Simulation summary

PrNHCl [P63mc]; r²SCAN; unit cell volume: 144.6 Å³; number of atoms in the cell: 8
wurtzite germanium carbide [P6₃mc]; PET-OMat-S (machine-learned potential); unit cell volume: 48.84 Å³; number of atoms in the cell: 4
tetragonal SnZrO₄ [I4̄m2]; SevenNet-l3i5 (machine-learned potential); conventional cell volume: 175.0 Å³; number of formula units Z: 2
monoclinic SnGe₅ [P2₁/m]; GFN1-xTB (tight binding); unit-cell volume (Z = 2): 306.1 Å³
cubic BAs [F-43m]; GGA-PBEsol; unit cell volume: 108.5 Å³; number of atoms in the cell: 8; volume per atom: 13.56 Å³
rhombohedral Al₄Pd₃Ge [R3m]; r²SCAN; conventional cell volume (hexagonal axes, 24 atoms): 395.0 Å³; volume per atom: 16.46 Å³
TlZrF6 [Fm-3m]; r²SCAN; unit cell volume: 681.0 Å³; number of atoms in the cell: 32
hexagonal Ni₃Zr₂Si [P6₃/mmc]; r²SCAN; cell volume: 167.8 Å³; number of formula units Z: 2; volume per atom: 13.98 Å³
tetragonal MnZnS₂ [I4̄2d]; HSE06; conventional cell volume: 337.0 Å³; number of atoms in the cell: 16
monoclinic Zr₂Hf₄CN₅ [C2/m]; r²SCAN; conventional cell volume (Z = 2): 285.9 Å³
hexagonal niobium ditelluride (NbTe₂) [P6₃/mmc]; r²SCAN+D3(BJ); unit cell volume (Z = 4): 317.2 Å³
monoclinic Mo₂IrAlY₂O₁₂ [P2₁]; r²SCAN; cell volume V: 409.3 Å³; number of atoms in the cell: 36
tetragonal MnPtCo₂Cu₂ [P4/mmm]; GGA-PBEsol; unit cell volume: 72.11 Å³; number of formula units Z: 1; volume per atom: 12.02 Å³
tetragonal CuTbAsO [P4/nmm]; HSE06; cell volume: 132.0 Å³; number of atoms in the cell: 8
hcp yttrium; PW91; cell volume (2 atoms): 65.00 Å³
ZrHf2CN2 [Imm2]; r²SCAN+rVV10; conventional cell volume (Z = 2): 143.9 Å³